MACE-MPA-0 (machine-learned potential) predicts that monoclinic Rb4CdZnSn2 (C2/m) has a unit cell volume of 662.9 Å³ and a number of formula units Z of 2.